Simulation summary

Crystal  Space group  Functional  Remark  Magnetic moment [μB/atom]
tetragonal Sc$_{7}$GaN$_{7}$  No. 123  r2SCAN  the magnetic order is undecided  0.02
hexagonal Cs$_{3}$TlPb$_{2}$(CO$_{3}$)$_{2}$AtF$_{3}$  No. 187  r2SCAN  -  0.00